Calculated properties

According to r²SCAN, GaZn$_{2}$AsN$_{4}$ (I$\bar{4}$2m, no. 121) has a volume of the unit cell of 181.4 Å³, a number of formula units Z of 2 and a volume per atom of 11.34 Å³.